Ge2SiO6 (No. 136) by r²SCAN+rVV10 → unit cell volume (18 atoms) 157.1 Å³, volume per atom 8.730 Å³